- R3m Sb2TeSe2(0001) on I4/mmm Ba2SnO4(001): r²SCAN+rVV10 with HSE06 band edges conduction band discontinuity ΔE<sub>c</sub> (positive if higher in the film) -3.45 eV
- Ga<sub>4</sub>AlNPAs<sub>3</sub> (Cm): PET-OMat-S (machine-learned potential) Voigt–Reuss–Hill shear modulus 46.97 GPa, isotropic Young's modulus in the Voigt–Reuss–Hill (VRH) scheme 116.1 GPa, highest Γ-point phonon frequency of the simulation cell 533.7 cm-1, excess enthalpy over a mechanical mixture of Cm Ga<sub>5</sub>NPAs<sub>3</sub> and Cm Al<sub>5</sub>NPAs<sub>3</sub> 25.62 meV atom⁻¹, ν<sub>VRH</sub> 0.235, Vickers hardness (empirical model) 7.093 GPa